Simulation summary

YRu₂Ge₂ (yttrium ruthenium germanide) (space group I4/mmm)
functional: r2SCAN
unit cell volume (10 atoms): 176.4 Å³